First-principles data

According to r2SCAN+rVV10, tetragonal CrCu₂Se₄ (I4̄2m) (for T = 300 K) has a median group velocity of heat-carrying phonons along the direction of lowest thermal conductivity of 1.1 km s⁻¹ and a median lifetime of the phonons responsible for heat conduction along the hardest heat-flow direction of 39 ps.
According to r2SCAN+rVV10, HfZrS6 (Pm) (at 300 K) has a κ-weighted median phonon group velocity for transport along the most conductive direction of 2.7 km s⁻¹ and a median heat-carrier lifetime in the most thermally conductive direction of 27 ps.
According to DFT-r2SCAN, trigonal CaMg₂P₂O₈ (P3̄) (for T = 600 K) has a median phonon group velocity (heat-carrying modes) of 3.2 km s⁻¹.
At the r2SCAN+rVV10 level, monoclinic Bi₃LaS₆ (P2₁/m) (for T = 300 K) shows a median group velocity of heat-carrying phonons along the direction of lowest thermal conductivity of 0.92 km s⁻¹ and a median lifetime of the phonons responsible for heat conduction along the hardest heat-flow direction of 19 ps.